First-principles data

Crystal	Space group	System	Functional	Result
AgHg2InS4	I-42m	+3% uniaxial strain along [001], other dimensions held	DFT (r2SCAN)	energy relative to the unstrained structure 4.840 meV/atom; uniaxial stress σ (positive in tension) 2.007 GPa
K2NiF4-type barium orthostannate	-	-1.6% (001) biaxial strain	TM	energy relative to the unstrained structure 6.218 meV/atom; direction-averaged in-plane stress σ_ip (positive for tension) -3.556 GPa
Ge1 Nb7	I4/mmm	[110] axis strained uniaxially by -3%	PET-OMat-S (machine-learned potential)	energy relative to the unstrained structure 4.616 meV/atom; uniaxial stress σ (positive in tension) -2.757 GPa
Rb4 Se1 Te1	R-3m	-1.2% (11-20) biaxial strain	DFT (r2SCAN)	energy relative to the unstrained structure 0.949 meV/atom; direction-averaged in-plane stress σ_ip (positive for tension) -0.267 GPa
Cd1 Cu2 Ge1 S2 Se2	Fmm2	-1.2% (001) biaxial strain	DFT-LDA	energy relative to the unstrained structure 1.642 meV/atom; direction-averaged in-plane stress σ_ip (positive for tension) -1.063 GPa
Rb2CdGeSe4	I-4	+3% shear strain between [100] and [001]	PET-OMAD-S (machine-learned potential)	energy relative to the unstrained structure 0.630 meV/atom; τ_shear 0.219 GPa
Mn2CoAl	F-43m	-1% uniaxial strain along [001]	MACE-MPA-0 (machine-learned potential)	energy relative to the unstrained structure 0.420 meV/atom; uniaxial stress σ (positive in tension) -1.174 GPa
calcium astatide	P-3m1	+3% (0001) biaxial strain	PET-MAD-S 1.6+D3(BJ) (machine-learned potential)	energy relative to the unstrained structure 5.473 meV/atom; direction-averaged in-plane stress σ_ip (positive for tension) 0.664 GPa
Hf3 Nb1 O8	P-4m2	(001) in-plane biaxial strain of -2.25%, no out-of-plane cell relaxation	MS2	energy relative to the unstrained structure 24.86 meV/atom; direction-averaged in-plane stress σ_ip (positive for tension) -16.25 GPa
2H-YCuO2	P63/mmc	+0.5% (0001) biaxial strain	r2SCAN+rVV10	energy relative to the unstrained structure 0.473 meV/atom; direction-averaged in-plane stress σ_ip (positive for tension) 0.994 GPa
La4N2O3	C2/m	+0.8% biaxial strain in the (001) plane	DFT (PBEsol)	energy relative to the unstrained structure 1.004 meV/atom; direction-averaged in-plane stress σ_ip (positive for tension) 1.110 GPa
silver phosphate	P-3m1	ε = +1% along [11-20], all other strain components zero	DFT (r2SCAN)	energy relative to the unstrained structure 0.602 meV/atom; uniaxial stress σ (positive in tension) 1.385 GPa